First-principles data

Calculations on Ca₂WInO₆ (Fm3̄m, No. 225) with DFT (PBEsol) yield a unit cell volume (Z = 4) of 521.6 Å³ and a volume per atom of 13.04 Å³.

With PET-MAD-S 1.6 (machine-learned potential), we obtain for TaNb₂ (Cmcm, No. 63) a unit cell volume (Z = 4) of 218.8 Å³ and a volume per atom of 18.23 Å³.

Calculations on PtCuGa₃ (P3m1, No. 156) with r2SCAN+rVV10 yield a unit cell volume (5 atoms) of 78.20 Å³.

Calculations on PbCdSn₂Te₄ (Imma, No. 74) with PET-OMat-S (machine-learned potential) yield a unit cell volume (32 atoms) of 1042 Å³.

Calculations on Nb₄TiCN₄ (P6̄m2, No. 187) with r2SCAN-L yield a unit cell volume of 108.3 Å³ and a number of atoms in the cell of 10.

With DFT (r2SCAN), we obtain for NaTiO(AsO₄) (Cc, No. 9) a unit cell volume of 385.9 Å³ and a number of formula units Z of 4.

Calculations on In₅Sn (Cmmm, No. 65) with SOGGA yield a unit cell volume of 302.6 Å³ and a number of atoms in the cell of 12.

With DFT (r2SCAN), we obtain for ReFeNi₂ (C2/m, No. 12) a unit cell volume (Z = 40) of 1949 Å³ and a volume per atom of 12.18 Å³.

With DFT (PBEsol), we obtain for CaCo₂Sn₂ (I4/mmm, No. 139) a unit cell volume (10 atoms) of 193.0 Å³.

With vdW-DF-cx, we obtain for Sb₄P₃O₁₆Se (Cm, No. 8) a unit cell volume (Z = 2) of 670.6 Å³ and a volume per atom of 13.97 Å³.

With DFT (r2SCAN), we obtain for CsAcGeO4 (P21/m) a unit cell volume of 288.1 Å³, a number of atoms in the cell of 14 and a volume per atom of 20.58 Å³.

Calculations on KLiZnS₂ (I4̄m2, No. 119) with PET-OMAD-S (machine-learned potential) yield a unit cell volume (Z = 2) of 198.9 Å³.

With r2SCAN+U, we obtain for AgFe2V3O12 (P-1) a unit cell volume (36 atoms) of 484.9 Å³.

With DFT (r2SCAN), we obtain for Ta₃W₂Au₂ (I4/mmm, No. 139) a unit cell volume of 239.0 Å³ and a number of atoms in the cell of 14.

With MACE-MPA-0 (machine-learned potential), we obtain for GeHfO₃ (Amm2, No. 38) a unit cell volume (10 atoms) of 142.4 Å³ and a volume per atom of 14.24 Å³.

With r2SCAN+rVV10, we obtain for K₂NaYI₆ (R3, No. 146) a unit cell volume (hexagonal axes, Z = 3) of 1264 Å³ and a volume per atom of 42.13 Å³.